First-principles data

monoclinic mercury ruthenium bromide (HgRuBr6) [C2/m, monoclinic] by HSE06 → computed VBM–CBM gap 1.46 eV